First-principles data

Within r2SCAN, for the best-conducting or the mean polarisation, L12 Fe3Ga (remark: above a zero of ε1 at 0.45 eV that is too damped to count) is found to have an energy of the lowest plasmon for the best-conducting or the mean polarisation of 18.24 eV.

Ga2Sb2Te5 (P-3m1) was studied in r2SCAN, for the best-conducting or the mean polarisation (remark: above a zero of ε1 at 0.63 eV that is too damped to count), where its energy of the lowest plasmon for the best-conducting or the mean polarisation equals 16.40 eV.

Within r2SCAN, for the best-conducting or the mean polarisation, CaTb3Sc4Te8 (R-3m, rhombohedral) (remark: above a zero of ε1 at 2.03 eV that is too damped to count) is found to have an energy of the lowest plasmon for the best-conducting or the mean polarisation of 16.14 eV.

Within r2SCAN, for the best-conducting or the mean polarisation, Sc2Te (Pnma) (remark: above a zero of ε1 at 0.64 eV that is too damped to count) is found to have an energy of the lowest plasmon for the best-conducting or the mean polarisation of 15.89 eV.

Within r2SCAN+rVV10, for the best-conducting or the mean polarisation, CdSn2As2 (R-3m) (remark: above a zero of ε1 at 0.67 eV that is too damped to count) is found to have an energy of the lowest plasmon for the best-conducting or the mean polarisation of 14.49 eV.

Within r2SCAN, for the best-conducting or the mean polarisation, Nb4W5 (I4/mmm, tetragonal) (remark: above a zero of ε1 at 2.40 eV that is too damped to count) is found to have an energy of the lowest plasmon for the best-conducting or the mean polarisation of 14.66 eV.